Calculated properties

formula & symmetry & functional & remark & result \\
\hline
Ca3V2O8 & C2/m & r²SCAN & - & unit cell volume (Z = 2) 336.4 Å³; volume per atom 12.94 Å³ \\
CsTaS4 & Cmcm & r2SCAN+rVV10 & - & unit cell volume 660.5 Å³; number of formula units Z 4; volume per atom 27.52 Å³ \\
Na4GaI5 & I4/m, No. 87 & r²SCAN & - & cell volume V 686.5 Å³; number of formula units Z 2 \\
Au2Se & P-3m1, No. 164 & optPBE-vdW & - & unit cell volume (3 atoms) 63.17 Å³ \\
SrIn6 & P4/nbm, No. 125 & r²SCAN & - & cell volume (Z = 2) 396.8 Å³ \\
Cd2P3I & C2/c & GGA-PBE & - & conventional cell volume (24 atoms) 593.5 Å³ \\
HgCd2BeTe4 & I-42m, No. 121 & r2SCAN+rVV10 & - & volume of the conventional unit cell (Z = 2) 496.3 Å³ \\
ScNi2In & Immm & r2SCAN+rVV10 & - & unit cell volume 119.0 Å³; number of atoms in the cell 8; volume per atom 14.88 Å³ \\
Cd2MgSeTe2 & Imm2, No. 44 & r²SCAN & - & cell volume 387.3 Å³; number of formula units Z 2 \\
CaPd2In2 & P21/m, No. 11 & r²SCAN & - & volume of the unit cell (10 atoms) 217.0 Å³ \\
W2MoSi6 & Fmmm & r²SCAN & - & unit cell volume 482.9 Å³; number of atoms in the cell 36; volume per atom 13.42 Å³ \\
Hf3TlC & Pm-3m, No. 221 & r2SCAN+rVV10 & - & unit cell volume 90.50 Å³; number of atoms in the cell 5; volume per atom 18.10 Å³ \\
La6Zn4AlIn & I4/mmm, No. 139 & r²SCAN & - & unit cell volume 658.4 Å³; number of formula units Z 2 \\
PbRu(CN)4 & P21, No. 4 & r2SCAN+rVV10 & - & unit-cell volume (20 atoms) 398.4 Å³ \\
Fe5Ge & Cmmm, No. 65 & GGA-PBEsol & doubtful: it relaxed to a cell whose proportions differ from the given one's by over 8% & volume of the unit cell (Z = 2) 132.8 Å³; volume per atom 11.07 Å³ \\
potassium amide & P21/m, No. 11 & r2SCAN+rVV10 & - & volume of the unit cell 101.4 Å³; number of atoms in the cell 8; volume per atom 12.67 Å³ \\
Hg4SnSe2Te3 & Imm2, No. 44 & GGA-PBEsol & - & unit cell volume 520.8 Å³; number of atoms in the cell 20 \\
SrAl & R-3m, No. 166 & r2SCAN+rVV10 & - & unit cell volume (hexagonal axes, 12 atoms) 441.2 Å³ \\
Hf3TiV2Si4Ge2 & Pmm2, No. 25 & PET-OMat-S (machine-learned potential) & - & conventional cell volume 193.5 Å³; number of atoms in the cell 12 \\
CuFeCr4Se8 & F-43m, No. 216 & r²SCAN & - & conventional cell volume (Z = 4) 1140 Å³; volume per atom 20.36 Å³ \\
Ge23O44(CO4) & C2, No. 5 & r2SCANh & - & unit cell volume 1899 Å³; number of formula units Z 2 \\
NbW3Ni4Ge4 & Pm, No. 6 & HSE06 & - & cell volume V (Z = 1) 162.2 Å³ \\
L10 TiGa & - & r²SCAN & - & conventional cell volume (2 atoms) 30.86 Å³; volume per atom 15.43 Å³ \\
copper(I) dicyanamide & Cmcm, No. 63 & PET-MAD-S 1.6+D3(BJ) (machine-learned potential) & - & unit cell volume 315.0 Å³; number of atoms in the cell 24 \\
CoMnO3 & R-3 & GGA-PBEsol & - & unit-cell volume (hexagonal axes, 30 atoms) 273.8 Å³; volume per atom 9.128 Å³ \\
Cs2Cd3Te4 & Ibam, No. 72 & optB86b-vdW & - & unit cell volume (36 atoms) 1364 Å³ \\
Au8GaAl2 & C2/m, No. 12 & r²SCAN & - & unit-cell volume 379.9 Å³; number of atoms in the cell 22; volume per atom 17.27 Å³ \\
SrCa2PbO & P4/mmm, No. 123 & LAK & - & unit-cell volume (5 atoms) 126.2 Å³ \\
Ba4P2ClBr & P2/m, No. 10 & r2SCAN+D4 & - & cell volume 290.2 Å³; number of formula units Z 1 \\
ThAl3 & Pm-3m, No. 221 & r²SCAN & - & volume of the unit cell 86.28 Å³; number of atoms in the cell 4 \\
AgCd2InS4 & I-42m, No. 121 & r²SCAN & - & unit cell volume 400.1 Å³; number of atoms in the cell 16 \\
La2Ni3Ge & P-6m2, No. 187 & r2SCAN-L & - & unit-cell volume 121.0 Å³; number of formula units Z 1 \\